According to DFT (r2SCAN), NiCoP (P4/nmm, No. 129) has an average volume per atom of 10.9 Å³/atom.
At the DFT (PBEsol) level, tetragonal yttrium dicarbide (I4/mmm, No. 139) (-2% uniaxial strain along [001]) shows a lowest Γ-point phonon frequency excluding acoustic modes (imaginary reported as negative) of 331.4 cm^-1.
According to DFT (r2SCAN), AuZn (Pm-3m) (on the lattice of CuZn) has an electron-phonon coupling parameter of 0.254 and an average distance an electron travels between collisions at 300 K of 27.76 nm.
According to hybrid DFT (HSE06), Zr2LiTe2S (R-3m, No. 166) has a theoretical bandgap energy of 0.00 eV.
At the r2SCAN+U level, Ti3Li3Cl14 (P1, No. 1) shows an E_form of -1.84 eV atom⁻¹.
At the DFT (LDA) level, Al7Te10 (R32, No. 155) (+0.5% biaxial strain in the (10-10) plane) shows a theoretical lowest direct band-gap energy E_dir of 1.343 eV.
At the r2SCAN+rVV10 level, Hf2CrMn2N5 (P1, No. 1) shows a net spin moment of 0.00 μB per atom.
At the DFT (LDA) level, Pb2CdS3 (P-3m1) shows an incompressibility of 74 GPa.
According to r2SCANh, BeLiB3N4 (Cm, No. 8) has a theoretical bandgap energy of 4.78 eV.
According to DFT (PBEsol), SiSn (R3m, No. 160) (-1% biaxial strain in the (0001) plane) (remark: doubtful) has a strain energy of 1.908 meV per atom.
According to r2SCAN+rVV10, NaTmTi2O6 (Pmn21) has an E_form of -3.41 eV atom⁻¹.
At the r2SCAN+U level, NiMnBO3F (Pna21, No. 33) shows a calculated density of 4.43 g/cm3 and a formation energy ΔEcp relative to the most competing phases of 11 meV per atom.